Simulation summary

Within PBEsol, CuO in P42/mmc is found to have a cell volume of 42.83 Å³, a number of atoms in the cell of 4 and a volume per atom of 10.71 Å³.

C2H12F6N2Si in Pnnm was studied in r2SCAN+rVV10, where its cell volume equals 396.1 Å³ and its number of formula units Z equals 2.

CuNi3 in Pmmm was studied in AM05, where its cell volume (4 atoms) equals 42.23 Å³.

Within HSE06+D3, Ti3Br2Cl4 in P1 is found to have a cell volume of 183.5 Å³, a number of atoms in the cell of 9 and a volume per atom of 20.39 Å³.

Within PBE, rock-salt TiC in Fm-3m is found to have a cell volume (Z = 4) of 81.44 Å³.

Ru3V in P63/mmc was studied in PET-OMat-S (machine-learned potential), where its cell volume (Z = 2) equals 109.7 Å³.

Within PBEsol, AlZn2NSe2 in Cmc21 is found to have a cell volume (24 atoms) of 424.3 Å³.

Within r2SCAN+D3, AuLa in Pnma is found to have a cell volume of 216.6 Å³, a number of atoms in the cell of 8 and a volume per atom of 27.08 Å³.

MnP-type NiSi in Pnma was studied in revPBE+D3, where its cell volume (8 atoms) equals 92.56 Å³.

CuCo5Pt2 in Cmmm was studied in r2SCAN, where its cell volume equals 195.6 Å³, its number of atoms in the cell equals 16 and its volume per atom equals 12.22 Å³.

Within PBEsol, TiEuO3 in Pm-3m is found to have a cell volume of 58.36 Å³ and a number of formula units Z of 1.

(C4H4N2)(C4H4O4) in P-1 was studied in r2SCAN+rVV10, where its cell volume equals 201.5 Å³ and its number of formula units Z equals 1.

GeGa2Te4 in I-4m2 was studied in MACE-MPA-0 (machine-learned potential), where its cell volume (Z = 2) equals 393.7 Å³ and its volume per atom equals 28.12 Å³.

InSe in I4/mmm was studied in r2SCAN, where its cell volume (8 atoms) equals 200.3 Å³ and its volume per atom equals 25.04 Å³.

Be7V3Si2 in R3m was studied in r2SCAN, where its cell volume (hexagonal axes) equals 355.3 Å³ and its number of atoms in the cell equals 36.

Within r2SCAN, Nb4NiSn2Si in I4/mcm is found to have a cell volume (Z = 4) of 548.8 Å³ and a volume per atom of 17.15 Å³.

Within r2SCAN, Cd2FeBaH8 in P-3m1 is found to have a cell volume (12 atoms) of 131.8 Å³.

MnFe2Ir2Pt in P4/mmm was studied in PBE, where its cell volume equals 81.66 Å³ and its number of atoms in the cell equals 6.

Within r2SCAN, Ga3NiSc3Ge2 in P-62m is found to have a cell volume of 150.9 Å³ and a number of formula units Z of 1.

V2InC in P63/mmc was studied in PW91, where its cell volume equals 107.9 Å³ and its number of formula units Z equals 2.

VScO4 in Cmcm was studied in vdW-DF3-opt1, where its cell volume (Z = 4) equals 308.3 Å³.

Within PBEsol, AlGaAsP in Cm is found to have a cell volume of 515.6 Å³ and a number of formula units Z of 6.

Within rev-vdW-DF2, YLiCSe in C2/m is found to have a cell volume (16 atoms) of 280.0 Å³ and a volume per atom of 17.50 Å³.

Sn3S2Se in P-3m1 was studied in LDA, where its cell volume equals 143.6 Å³ and its number of atoms in the cell equals 6.

CrW in Imma was studied in r2SCAN, where its cell volume (Z = 4) equals 109.9 Å³.

PaIn2Br4Cl2 in C2/m was studied in r2SCAN+rVV10, where its cell volume equals 595.6 Å³, its number of formula units Z equals 2 and its volume per atom equals 33.09 Å³.

HfPbF6 in R-3 was studied in r2SCAN, where its cell volume (hexagonal axes) equals 510.2 Å³, its number of formula units Z equals 3 and its volume per atom equals 21.26 Å³.

In2MgSiO6 in R3 was studied in r2SCAN, where its cell volume (hexagonal axes, Z = 3) equals 311.7 Å³.

Within PBE+U, CrInAg2F7 in Imma is found to have a cell volume (44 atoms) of 688.6 Å³.

Within r2SCAN, Ag3Ga in P63/mmc is found to have a cell volume (Z = 2) of 135.3 Å³.

Bi3InSe2Te4 in Imm2 was studied in r2SCAN, where its cell volume equals 627.8 Å³ and its number of atoms in the cell equals 20.

Ga2Cd4Pt3 in I4/mmm was studied in r2SCAN, where its cell volume equals 362.9 Å³ and its number of formula units Z equals 2.